Calculated properties

[r2SCAN] In3GaN4 (I-42m): unit cell volume = 230.9 Å³, number of formula units Z = 2
[r2SCAN] Pt (Fm-3m): unit cell volume = 61.28 Å³, number of atoms in the cell = 4, volume per atom = 15.32 Å³
[MACE-MPA-0+D3(BJ) (machine-learned potential)] InLuK2O4 (No. 10): unit cell volume (8 atoms) = 119.5 Å³, volume per atom = 14.93 Å³
[HSE06+D3] AlGaSb2 (No. 122): unit cell volume = 446.1 Å³, number of formula units Z = 4
[r2SCAN] Na3InAl2F12 (C2): unit cell volume = 508.0 Å³, number of formula units Z = 2
[r²SCAN+U] Mg5V3O8 (Cmcm): unit cell volume (64 atoms) = 615.7 Å³
[r2SCAN] CsNaZn2Sb2 (P-3m1): unit cell volume (6 atoms) = 185.2 Å³, volume per atom = 30.87 Å³
[r²SCAN+rVV10] CaBaCs2Cl6 (No. 225): unit cell volume = 1434 Å³, number of formula units Z = 4, volume per atom = 35.86 Å³
[r2SCAN] CuTbPbSe3 (No. 62): unit cell volume (Z = 4) = 586.6 Å³
[r2SCAN] TiTcAl6 (P4/mmm): unit cell volume (8 atoms) = 119.8 Å³
[HSE06] Mn2La (No. 227) (remark: not the ground state; doubtful): unit cell volume (Z = 8) = 621.2 Å³, volume per atom = 25.88 Å³
[r²SCANh] LiZnN (F-43m): unit cell volume = 114.2 Å³, number of atoms in the cell = 12, volume per atom = 9.520 Å³
[WC] ordered Si0.75Sn0.25 (No. 225): unit cell volume = 283.8 Å³, number of atoms in the cell = 16
[r²SCAN+rVV10] TlI-type SnS: unit cell volume = 190.9 Å³, number of formula units Z = 4, volume per atom = 23.86 Å³
[MACE-MPA-0 (machine-learned potential)] CrWTaP3 (No. 156): unit cell volume = 84.18 Å³, number of atoms in the cell = 6
[vdW-DF2] AgRu (Pm-3m): unit cell volume = 34.56 Å³, number of formula units Z = 1
[PET-MAD-S 1.6 (machine-learned potential)] BeCN2 (No. 122): unit cell volume = 302.4 Å³, number of formula units Z = 8
[PBE+D3(BJ)] NbSSe (No. 160): unit cell volume (hexagonal axes, 9 atoms) = 177.6 Å³
[r2SCAN] PuTlO4 (No. 14): unit cell volume = 400.6 Å³, number of atoms in the cell = 24
[r2SCAN] Ga4Ru3Co (No. 123): unit cell volume (Z = 1) = 104.6 Å³, volume per atom = 13.08 Å³
[r2SCAN] AlBPN (No. 160): unit cell volume (hexagonal axes, 12 atoms) = 137.9 Å³
[PBEsol] SnPbSe2 (No. 65): unit cell volume (32 atoms) = 874.2 Å³
[PBE] GaInO3 (No. 155): unit cell volume (hexagonal axes) = 346.7 Å³, number of formula units Z = 6
[r2SCAN] PtY (No. 63): unit cell volume (Z = 4) = 177.0 Å³, volume per atom = 22.13 Å³